CsRb3Te2 (space group P-4m2, no. 115) / PET-OMat-S (machine-learned potential) / frequency of the lowest Γ-point optical mode (negative values denote imaginary frequencies) 38.96 1/cm
V4InGeC2 (space group P-6m2) / DFT-r2SCAN / V 3d projected DOS at the Fermi level (states/eV per V atom) 0.91 / In 5s projected DOS at the Fermi level (states/eV per In atom) 0.007 / In 5p projected DOS at the Fermi level (states/eV per In atom) 0.11 / Ge 4s projected DOS at the Fermi level (states/eV per Ge atom) 0.009 / Ge 4p projected DOS at the Fermi level (states/eV per Ge atom) 0.21 / C 2p projected DOS at the Fermi level (states/eV per C atom) 0.050
ScAgSe2 (space group P-421m, no. 113), neutral Ag monovacancy, relative to the pure elements, supercell of 32 atoms / DFT-PBEsol / formation energy E_f 0.59 eV
Ba3V4S13 (space group C2/c, no. 15) / r²SCAN+rVV10 / formation energy from the elements -1.33 eV per atom
YZn(100)/LiCl(100), lattice match 2 / r²SCAN+rVV10 with HSE06 band edges (remark: this method failed a lab check: a barrier's change between two metals on one substrate) / n-type SBH 2.42 eV / p-type SBH 5.48 eV
GaAs(110)/cubic SrZrO3(110) junction / r²SCAN+rVV10 with HSE06 band edges / hole barrier from GaAs into SrZrO3 3.27 eV / electron barrier from SrZrO3 into GaAs -0.269 eV
GdPdBi (space group F-43m, no. 216), evaluated at temperature T = 600 K / r²SCAN+rVV10 / cubic-to-harmonic force ratio in percent at classical thermal displacements 24 / percent 4-phonon contribution to τ⁻¹ of heat-carrying phonons 14 / percentage contribution of tunneling to thermal conductivity 2
La2Zn (space group I4/mmm, no. 139) / DFT-r2SCAN / shortest La–Zn bond length 3.23 Å
SrNi2B2 (space group Cmcm, no. 63) / DFT-r2SCAN / calculated E_gap 0.00 eV
LaAgZn2 (space group Cmcm, no. 63) / DFT-r2SCAN / interband part of Im ε(ω) at a photon energy of 0.5 eV 89 / interband part of Im ε(ω) at a photon energy of 0.75 eV 56 / interband part of Im ε(ω) at a photon energy of 1 eV 42 / interband part of Im ε(ω) at a photon energy of 1.25 eV 27 / interband part of Im ε(ω) at a photon energy of 1.5 eV 22 / interband part of Im ε(ω) at a photon energy of 2 eV 21
Bi3InTe6 (space group R3m, no. 160), positive charge carriers (holes) / r²SCAN+SOC (remark: The undoped crystal's own electrons and holes change the coefficient by 10 μV/K or more up to 10¹⁹ per cm³ at 300 K, up to 10²⁰ at 600 K and up to 10²⁰ at 900 K, and the second set's often at heavier doping and lower temperature too. Those values, of which some even have their sign reversed, hang on the gap, and on giving electrons and holes the same relaxation time. r2SCAN usually makes a gap too narrow. HSE06 gives these bands a gap of 0.03 eV) / maximum power factor per unit relaxation time (PF/τ) for Seebeck magnitudes ≥ 100 μV/K at 300 K 1.8 ×10¹⁰ W/(m K² s)
CdHg3ZnS5 (space group R3m, no. 160), pressure: 2 GPa / PET-OMat-S (machine-learned potential) / frequency of the lowest Γ-point optical mode (negative values denote imaginary frequencies) 20.80 1/cm